DFT results

## triclinic Be2Sn2P3Bi (space group No. 1)
r²SCAN results
unit cell volume: 177.5 Å³
number of atoms in the cell: 8

## TiMo (space group R-3m)
PET-MAD-S 1.6 (machine-learned potential) results
remark: doubtful: it relaxed to a cell whose proportions differ from the given one's by over 8%
unit cell volume (hexagonal axes): 97.79 Å³
number of formula units Z: 3

## La3NiIn3Ge2 (space group P-62m)
GGA-PBEsol results
unit cell volume (9 atoms): 211.2 Å³
volume per atom: 23.47 Å³

## hexagonal Zr3Fe2CoSn3 (space group No. 189)
r²SCAN results
unit cell volume (Z = 1): 161.4 Å³